Computed values

Pb2ZrNbO6 (P4/mmm) by MACE-MPA-0 (machine-learned potential) → unit cell volume 143.8 Å³, number of atoms in the cell 10
LiGa4GeO8 (R3m) by r²SCAN → unit cell volume (hexagonal axes, Z = 3) 428.8 Å³
C2O2Cl2 (Pbca) by r2SCAN+rVV10 → unit cell volume (24 atoms) 416.9 Å³
NbMn4Co (F-43m) by PET-OMat-S (machine-learned potential) → unit cell volume 290.5 Å³, number of atoms in the cell 24
orthorhombic caesium lead bromide by r²SCAN → unit cell volume (Z = 4) 811.0 Å³
TiCoSi (P2_1/m) by PET-OMat-S (machine-learned potential) → unit cell volume 234.7 Å³, number of atoms in the cell 18, volume per atom 13.04 Å³
Ge3TeSe2 (P-3m1) by r2SCAN+rVV10 → unit cell volume 302.9 Å³, number of formula units Z 2, volume per atom 25.24 Å³
cesium metaniobate (Pbcm) by r²SCAN → unit cell volume (20 atoms) 420.0 Å³, volume per atom 21.00 Å³
Mg2Ga2S5 (P-3m1) by rVV10 → unit cell volume 185.5 Å³, number of atoms in the cell 9
GeO2 (Fddd) by PBEsol → unit cell volume 794.3 Å³, number of atoms in the cell 48
InGaAl4N6 (Cm) by MACE-MPA-0 (machine-learned potential) → unit cell volume (Z = 2) 278.9 Å³
Sc2SbAs (R-3m) by r²SCAN → unit cell volume (hexagonal axes) 274.3 Å³, number of atoms in the cell 12, volume per atom 22.86 Å³